Computed values

formula, space group, case, method, remark, net magnetization [μB per atom]
Cu2NiSiS4, I-42m, -, rMS-RPBEl, not the ground state, 0.22
vanadyl molybdate, P4/n, -, PBE0, in its own antiferromagnetic order, 0.00
Rb2RuCl4Br2(100), I4/mmm, film 7.1 angstroms in thickness, r2SCAN, -, 0.22
TiSnO4, Cmmm, -, r2SCAN, -, 0.00
cubanite (CuFe2S3), Pnma, -, HSE06+D3, D3 may have made this false; in its own antiferromagnetic order, 0.00
zinc-blende ZnS, -, -, r2SCAN, -, 0.00
Cs2RuBr6, I4/mmm, -, r2SCAN+rVV10, -, 0.00
MgZnSiO4, Imma, -, r2SCAN, -, 0.00
Cs2FeBrF6, I4/mmm, spins alternating (101) planes, r2SCAN, -, 0.00
WNi4Ir, F-43m, -, r2SCAN, -, 0.29
SnGeMoO6, P4_2nm, -, r2SCAN, -, 0.00
Tl2Cd2O3, P21/c, -, HSE06, -, 0.00
dicalcium ruthenate, I4/mmm, -, r2SCAN, -, 0.29
CeCoSi2, Cmcm, -, r2SCAN, the magnetic order is undecided, 0.00
SrCoF6, C2/m, -, r2SCAN+U, -, 0.00
EuIn4, C2/m, -, r2SCAN, -, 1.42